Q: What does r2SCAN with HSE06's shift give for a-Zn29.4In16.5O54.1 (remark: a learned potential made the glass)?
A: The refractive index (633 nm) is 2.173.

Task: estimate the r2SCAN with HSE06's shift result for a-Sn23.3Si10O66.7 (remark: a learned potential made the glass).
Answer: refractive index (633 nm) 1.906